First-principles data

compound	symmetry	system	functional	remark	result
CaAg2SiSe4	I222	Al on Si's site	hybrid DFT (HSE06)	-	transition level above valence band (0/-1) 0.02 eV; transition level below conduction band (0/-1) 0.78 eV
BiCdBa<sub>2</sub>Sb	Cmc2<sub>1</sub>, no. 36	-	r2SCAN+rVV10	-	electron density of states mass 0.16 m_e; effective density of conduction states at 300 K 1.6e+18 per cm³; distance to the next conduction band 0.66 eV; hole mass 0.34 m_e; hole density of states mass 0.40 m_e; effective density of valence states at 300 K 6.5e+18 per cm³
C<sub>9</sub>H<sub>9</sub>NO<sub>2</sub>	P-1, no. 2	-	r2SCAN+rVV10	-	elastic constant (C44) 10.7 GPa; elastic constant (C55) 6.1 GPa; elastic constant (C66) 9.5 GPa; elastic constant (C14) -0.3 GPa; elastic constant (C15) -0.8 GPa; elastic constant (C16) -1.1 GPa
SnTiPt<sub>2</sub>	Cmcm, no. 63	Sn-119 Moessbauer spectrometry	DFT (r2SCAN)	-	isomer shift against CaSnO3 or SnO2 (Sn) 1.77 mm/s; quadrupole splitting (Sn) -1.09 mm/s; field gradient Vzz (Sn) 11.6 ×10²¹ V/m²; field gradient's asymmetry (Sn) 0.91
GdS<sub>2</sub> (gadolinium disulfide)	P2<sub>1</sub>/c, no. 14	-	DFT (r2SCAN)	-	net moment 0.0 μB/atom
Ta<sub>2</sub>B(211) [I4/mcm] on a NaScO<sub>2</sub>(10-11) [R-3m] substrate	-	-	r2SCAN+rVV10	this method failed a lab check: work of separation	work of separation 1.81 J/m²
InF	Aem2	-	r2SCAN+rVV10	-	energy above hull 73 meV/atom; cohesive energy 3.59 eV/atom; density 5.84 g/cm³
LaSrAsS	R3m, no. 160	-	r2SCAN+SOC	-	volume 29 Å³/atom
UCa<sub>2</sub>Tl<sub>3</sub>Se<sub>6</sub>	C2/m, no. 12	-	r2SCAN+rVV10	-	rms displacement along one axis at 298 K (Tl) 0.155 Å; rms displacement along one axis at 298 K (Ca) 0.113 Å; rms displacement along one axis at 298 K (U) 0.089 Å; rms displacement along one axis at 298 K (Se) 0.110 Å
K<sub>3</sub>SeO<sub>4</sub>F	I4/mcm, no. 140	substitutional Cl impurity at the O site	r2SCAN with HSE06 band edges	-	zero phonon line (hole capture at charge -1) 3.41 eV; relaxation energy (hole capture at charge -1) 1.37 eV; mean phonon energy (hole capture at charge -1) 39 meV; lower bound on the Huang Rhys factor (hole capture at charge -1) 34.8; classical barrier to nonradiative capture (hole capture at charge -1) 0.76 eV; emission peak if radiative (hole capture at charge -1) 2.04 eV
Zn<sub>3</sub>Be<sub>2</sub>SSe<sub>4</sub>	I-4m2, no. 119	-	GW (G0W0 from r2SCAN)	-	calculated band gap 3.3 eV
Cs5LiSbAs	R3m	-	PET-OMat-S (machine-learned potential)	-	elastic constant C44 2.47 GPa; Poisson's ratio (Hill average) 0.325; longitudinal speed of sound in a polycrystal 2.038 km/s; transverse speed of sound in a polycrystal 1.038 km/s; elastic Debye temperature 97.01 K
Ga<sub>5</sub>Ba<sub>5</sub>Ge	P-6m2, no. 187	-	DFT (r2SCAN)	-	states at the Fermi level 0.44 per eV per atom
MgZn2InGaO6	Pm	+1.5% biaxial strain in the (001) plane	DFT (r2SCAN)	-	hole mass (harmonic mean over directions) 1.005 m_e; energy relative to the unstrained cell 4.813 meV/atom; mean in-plane stress, positive in tension 4.324 GPa
CoNiPd2	P4/mmm	-	DFT (r2SCAN)	-	mean Bader charge (Co) 0.42 e; mean Bader charge (Ni) 0.23 e; mean Bader charge (Pd) -0.32 e
NbBaP<sub>2</sub>O<sub>8</sub>	P-3m1, no. 164	-	TM	doubtful: it includes the strain energy of another functional's geometry	energy of formation -2.6 eV/atom
In<sub>3</sub>Sr<sub>4</sub>	C2/c, no. 15	-	DFT (r2SCAN)	-	shear modulus 15 GPa; Young's modulus 37 GPa
CrB-type nickel monoboride	-	under +4.5% shear between [100] and [010]	MACE-MPA-0 (machine-learned potential)	-	lowest optical phonon at the zone centre (negative if imaginary) 197.4 cm⁻¹
monolayer Bi<sub>2</sub>Te<sub>3</sub>/VTe<sub>2</sub> interface	-	-	r2SCAN+rVV10	-	unrelaxed work of separation 0.264 J/m²; spacing 3.61 Å; work function of the contact 4.82 eV; change of vacuum level on adding the sheet -0.0108 eV
AuZnCuSiTe<sub>4</sub>	I-4, no. 82	-	phonons at Γ and the response to a field (r2SCAN+rVV10)	-	static permittivity, as AMSET was given it 14.1; polar phonon's effective energy 19 meV
åkermanite-type CuSr<sub>2</sub>Si<sub>2</sub>O<sub>7</sub>	-	-	hybrid DFT (HSE06)	-	sizes of the largest moments within atomic spheres (Cu) 0.77 μB
PdCoSr<sub>2</sub>O<sub>6</sub>	P-1, no. 2	-	r2SCAN+U	-	calculated band gap 0.0 eV
FeSeS	Pmn21	(001) surface, ending in Se over Fe, from the bulk band edges	hybrid DFT (HSE06)	-	surface ionization energy 6.1 eV
Ag<sub>2</sub>RhMg<sub>3</sub>	P4/mmm, no. 123	-	DFT (r2SCAN)	-	nearest neighbours (Mg–Rh) 2.68 Å; nearest neighbours (Mg–Ag) 2.86 Å
Al<sub>4</sub>HfC<sub>4</sub>	P-3m1, no. 164	isolated Si solute atom	DFT (r2SCAN)	it replaces Al	heat of solution at saturation -0.75 eV; change of volume -4.6 Å³ per solute atom
MgGeI<sub>4</sub>	C2/m, no. 12	-	hybrid DFT (HSE06)	-	calculated band gap 3.0 eV
ordered YAu<sub>2</sub>Ga<sub>0.5</sub>Al<sub>1.5</sub>	P-4m2, no. 115	-	DFT (r2SCAN)	-	electrons per atom (filled shells, Y 4d) 2.1; band centre from the Fermi level (filled shells, Y 4d) -2.30 eV; electrons per atom (filled shells, Au 5d) 9.5; band centre from the Fermi level (filled shells, Au 5d) -5.60 eV; electrons per atom (filled shells, Ga 4s) 1.2; band centre from the Fermi level (filled shells, Ga 4s) -6.99 eV
AgBi<sub>3</sub>O<sub>10</sub>P<sub>2</sub>	P1, no. 1	electrons in the conduction band	r2SCAN + spin-orbit coupling	-	Seebeck coefficient at 600 K (doping 1e+18 per cm³) -689 μV/K; Seebeck coefficient at 600 K (doping 1e+19 per cm³) -490 μV/K; Seebeck coefficient at 600 K (doping 1e+20 per cm³) -294 μV/K; Seebeck coefficient at 600 K (doping 1e+21 per cm³) -112 μV/K
Ni<sub>9</sub>Li<sub>2</sub>Si<sub>3</sub>O<sub>16</sub>	Cm, no. 8	-	harmonic phonons (r2SCAN, with PBEsol+U's Born charges)	-	lowest optical phonon at Γ (negative if imaginary) by r2SCAN 69 cm⁻¹; highest phonon at Γ without the LO shift by r2SCAN 966 cm⁻¹; lowest phonon among the waves that double the cell (negative if imaginary) by r2SCAN 35 cm⁻¹; most imaginary phonon (negative, or 0 if there is none) by r2SCAN 0 cm⁻¹; top of the phonon spectrum by r2SCAN 981 cm⁻¹; mean phonon frequency by r2SCAN 405 cm⁻¹
Pd<sub>14</sub>RhMg	Amm2, no. 38	-	DFT (r2SCAN)	-	states at the Fermi level 1.10 per eV per atom
Rh<sub>2</sub>Ni<sub>2</sub>W	C2/m, no. 12	-	DFT (r2SCAN)	-	interband ε2 (3 eV) 28; interband ε2 (5 eV) 8.6
Ni<sub>4</sub>CoPd<sub>2</sub>	Imm2, no. 44	-	DFT (r2SCAN)	-	volume 12 Å³/atom